DFT results

Cu2CoF8 (No. 2)
functional: r2SCAN+U+rVV10
m*h,b: 6.6 m_e
hole mass along an axis tilted 3° from [10−1]: 38 m_e

Bi2(SO4)(TeO3)2 (C2/c), Te vacancy, in the growth that favours it most
functional: r2SCAN with HSE06 band edges
remark: further charges may be stable
defect formation energy at mid-gap: 3.15 eV

ScGaO3 (P63cm)
functional: r²SCAN
2p-projected electron count per O site in the occupied bands: 5.0
centre of gravity of the occupied O 2p states with respect to the top of the valence band: -2.03 eV

Nb2Mn3Ru (No. 12)
functional: r²SCAN
formation energy from the elements: -0.12 eV/atom